Calculated properties

We ran r²SCAN on Pt3Al (I4/mcm) and found that its electrons per atom (filled shells, Pt 5d) is 9.0, its band centre from the Fermi level (filled shells, Pt 5d) is -3.55 eV, its electrons per atom (filled shells, Al 3p) is 2.1 and its band centre from the Fermi level (filled shells, Al 3p) is -4.95 eV.
We ran r²SCAN on Zn3TeO6 (C2/c) and found that its electrons per atom (filled shells, O 2p) is 5.2 and its band centre from the valence band top (filled shells, O 2p) is -2.93 eV.
When monoclinic Ir$_2$O$_7$Sr$_3$ (P2/c) is calculated with r²SCAN, the electrons per atom (filled shells, Ir 5d) is 6.7, the band centre from the valence band top (filled shells, Ir 5d) is -3.72 eV, the electrons per atom (filled shells, O 2p) is 5.1 and the band centre from the valence band top (filled shells, O 2p) is -4.09 eV.
We ran r2SCAN+rVV10 on orthorhombic Cl$_2$S$_7$Te (Pnma) and found that its electrons per atom (filled shells, Te 5s) is 1.9, its band centre from the valence band top (filled shells, Te 5s) is -11.02 eV, its electrons per atom (filled shells, Te 5p) is 3.1, its electrons per atom (filled shells, S 3p) is 4.1, its electrons per atom (filled shells, Cl 3p) is 5.4 and its band centre from the valence band top (filled shells, Cl 3p) is -2.24 eV.
When orthorhombic Au$_2$Pt$_5$Zr (Fmmm) is calculated with r²SCAN, the electrons per atom (filled shells, Zr 4d) is 2.8, the band centre from the Fermi level (filled shells, Zr 4d) is -3.67 eV, the electrons per atom (filled shells, Pt 5d) is 9.0, the band centre from the Fermi level (filled shells, Pt 5d) is -3.24 eV, the electrons per atom (filled shells, Au 5d) is 9.7 and the band centre from the Fermi level (filled shells, Au 5d) is -4.58 eV.
We ran r²SCAN on tetragonal BiNbO$_4$ (I4$_1$/a) and found that its electrons per atom (filled shells, Bi 6s) is 1.8, its band centre from the valence band top (filled shells, Bi 6s) is -7.99 eV, its electrons per atom (filled shells, Bi 6p) is 1.1, its band centre from the valence band top (filled shells, Bi 6p) is -4.36 eV, its electrons per atom (filled shells, Nb 4d) is 2.6 and its band centre from the valence band top (filled shells, Nb 4d) is -3.90 eV.
We ran r2SCAN+rVV10 on C13H12BrN3O4 (Cc) and found that its electrons per atom (filled shells, N 2p) is 3.0, its band centre from the valence band top (filled shells, N 2p) is -5.16 eV, its electrons per atom (filled shells, Br 4p) is 5.0 and its band centre from the valence band top (filled shells, Br 4p) is -1.85 eV.
We ran r²SCAN on La3Ni2Ga3 (C2/m) and found that its electrons per atom (filled shells, La 5d) is 2.2, its band centre from the Fermi level (filled shells, La 5d) is -2.22 eV, its electrons per atom (filled shells, La 4f) is 0.2, its band centre from the Fermi level (filled shells, La 4f) is -1.44 eV, its electrons per atom (filled shells, Ni 3d) is 8.8 and its band centre from the Fermi level (filled shells, Ni 3d) is -2.18 eV.
We ran r²SCAN on La2Ni4InSn3 (P-4m2) and found that its electrons per atom (filled shells, Sn 5p) is 2.9 and its band centre from the Fermi level (filled shells, Sn 5p) is -2.77 eV.
We ran r²SCAN on monoclinic C$_4$Ca$_2$LaRu (C2/m) and found that its electrons per atom (filled shells, C 2p) is 3.3 and its band centre from the Fermi level (filled shells, C 2p) is -5.09 eV.
We ran r2SCAN+rVV10 on triclinic C$_{12}$H$_{34}$Gd$_2$N$_2$O$_{26}$P$_4$ (P$\bar{1}$) and found that its electrons per atom (filled shells, N 2p) is 3.1, its band centre from the valence band top (filled shells, N 2p) is -6.46 eV, its electrons per atom (filled shells, H 1s) is 0.5, its band centre from the valence band top (filled shells, H 1s) is -5.69 eV, its electrons per atom (filled shells, Gd 5d) is 1.1 and its band centre from the valence band top (filled shells, Gd 5d) is -3.79 eV.
When Li3CrH6 (R-3c) is calculated with r²SCAN, the electrons per atom (filled shells, Cr 3d) is 4.9, the band centre from the valence band top (filled shells, Cr 3d) is -0.85 eV, the electrons per atom (filled shells, H 1s) is 1.4 and the band centre from the valence band top (filled shells, H 1s) is -2.21 eV.